DFT results

lithium periodate (LiIO4) (P2/c) by PBEsol, harmonic → ratio of the lowest phonon gap's upper edge to its lower (1 if there is no gap) by PBEsol 1.14, zero-point energy by PBEsol 70.7 meV per atom, vibrational entropy at 298 K by PBEsol 110.4 J/(mol K), harmonic heat capacity at 298 K by PBEsol 111.6 J/(mol K)
Cl₃CsSc (P6₃/mmc) by PBEsol, harmonic → ratio of the lowest phonon gap's upper edge to its lower (1 if there is no gap) by PBEsol 1, zero-point energy by PBEsol 26.6 meV per atom, vibrational entropy at 298 K by PBEsol 202.5 J/(mol K), harmonic heat capacity at 298 K by PBEsol 118.5 J/(mol K)
I₂N₈Rb₄ (Amm2), element: N by PBEsol, harmonic → ratio of the lowest phonon gap's upper edge to its lower (1 if there is no gap) by PBEsol 3.86, zero-point energy by PBEsol 71.9 meV per atom, vibrational entropy at 298 K by PBEsol 539 J/(mol K), harmonic heat capacity at 298 K by PBEsol 260 J/(mol K), mean frequency of N's vibrations by PBEsol 634 cm⁻¹, root-mean-square displacement of N along one axis at 298 K by PBEsol 0.261 Å
Cs2MgZnCl6 (Fm-3m) by PBEsol, harmonic → ratio of the lowest phonon gap's upper edge to its lower (1 if there is no gap) by PBEsol 1, zero-point energy by PBEsol 23.7 meV per atom, vibrational entropy at 298 K by PBEsol 407 J/(mol K), harmonic heat capacity at 298 K by PBEsol 240 J/(mol K), frequency of the octahedra's tilt by PBEsol (negative if imaginary) 70 cm⁻¹
LaC6 (R-3m), element: La by PBEsol, harmonic → ratio of the lowest phonon gap's upper edge to its lower (1 if there is no gap) by PBEsol 1, zero-point energy by PBEsol 139.5 meV per atom, vibrational entropy at 298 K by PBEsol 82.6 J/(mol K), harmonic heat capacity at 298 K by PBEsol 82.6 J/(mol K), mean frequency of La's vibrations by PBEsol 92 cm⁻¹, root-mean-square displacement of La along one axis at 298 K by PBEsol 0.099 Å
ordered NaBr₀.₂₅Cl₀.₇₅ (Pm-3m) by PBEsol, harmonic → ratio of the lowest phonon gap's upper edge to its lower (1 if there is no gap) by PBEsol 1.05, zero-point energy by PBEsol 24.4 meV per atom, vibrational entropy at 298 K by PBEsol 76.8 J/(mol K)
fluorite-type scandium dihydride (ScH2), element: Sc by PBEsol, harmonic → ratio of the lowest phonon gap's upper edge to its lower (1 if there is no gap) by PBEsol 3.13, zero-point energy by PBEsol 151.2 meV per atom, vibrational entropy at 298 K by PBEsol 27.9 J/(mol K), harmonic heat capacity at 298 K by PBEsol 29.7 J/(mol K), mean frequency of Sc's vibrations by PBEsol 222 cm⁻¹, root-mean-square displacement of Sc along one axis at 298 K by PBEsol 0.071 Å
LiN₃Zr₂ (C2/m) by PBEsol, harmonic → ratio of the lowest phonon gap's upper edge to its lower (1 if there is no gap) by PBEsol 1, zero-point energy by PBEsol 65.5 meV per atom, vibrational entropy at 298 K by PBEsol 108.6 J/(mol K), harmonic heat capacity at 298 K by PBEsol 115.8 J/(mol K)
Cd₂CsLuTe₄ (P3m1) by PBEsol, harmonic → ratio of the lowest phonon gap's upper edge to its lower (1 if there is no gap) by PBEsol 1, zero-point energy by PBEsol 16.8 meV per atom, vibrational entropy at 298 K by PBEsol 396.0 J/(mol K)
Co₂GeLi (Fm-3m) by PBEsol, harmonic → ratio of the lowest phonon gap's upper edge to its lower (1 if there is no gap) by PBEsol 1.76, zero-point energy by PBEsol 51.9 meV per atom, vibrational entropy at 298 K by PBEsol 91.2 J/(mol K)
ordered K₀.₅Na₀.₅BeF₃ (P1) by PBEsol, harmonic → ratio of the lowest phonon gap's upper edge to its lower (1 if there is no gap) by PBEsol 1.08, zero-point energy by PBEsol 63.7 meV per atom, vibrational entropy at 298 K by PBEsol 124.0 J/(mol K)
B₂Nb₄SSn (P-6m2) by PBEsol, harmonic → ratio of the lowest phonon gap's upper edge to its lower (1 if there is no gap) by PBEsol 1.18, zero-point energy by PBEsol 57.1 meV per atom, vibrational entropy at 298 K by PBEsol 183.2 J/(mol K), harmonic heat capacity at 298 K by PBEsol 161.6 J/(mol K)
InNdS₂ (Fd-3m) by PBEsol, harmonic → ratio of the lowest phonon gap's upper edge to its lower (1 if there is no gap) by PBEsol 1, zero-point energy by PBEsol 24.6 meV per atom, vibrational entropy at 298 K by PBEsol 163.6 J/(mol K)
Cl₆LaSnTl (P3) by PBEsol, harmonic → ratio of the lowest phonon gap's upper edge to its lower (1 if there is no gap) by PBEsol 1, zero-point energy by PBEsol 23.0 meV per atom, vibrational entropy at 298 K by PBEsol 382.5 J/(mol K), harmonic heat capacity at 298 K by PBEsol 216.9 J/(mol K)
LaO₂Tl (R-3m) by PBEsol, harmonic → ratio of the lowest phonon gap's upper edge to its lower (1 if there is no gap) by PBEsol 1, zero-point energy by PBEsol 37.4 meV per atom, vibrational entropy at 298 K by PBEsol 138.0 J/(mol K)
sodium tantalum oxide (NaTaO3) (R-3) by PBEsol, harmonic → ratio of the lowest phonon gap's upper edge to its lower (1 if there is no gap) by PBEsol 1.06, zero-point energy by PBEsol 64.0 meV per atom, vibrational entropy at 298 K by PBEsol 106.5 J/(mol K)